Calculated properties

tungsten dioxide [I4/mmm] was studied in rVV10, where its cell volume equals 61.59 Å³, its number of atoms in the cell equals 6 and its volume per atom equals 10.26 Å³.
Within r2SCAN, Fr₂TlInBr₆ [Fm3̄m] is found to have a cell volume of 1588 Å³, a number of formula units Z of 4 and a volume per atom of 39.69 Å³.
Y6ZnSn2 [P-62m] was studied in r2SCAN, where its cell volume equals 255.5 Å³ and its number of atoms in the cell equals 9.
Within LDA, Mg₂GaPN₄ [Pmn2₁] is found to have a cell volume (Z = 2) of 174.0 Å³.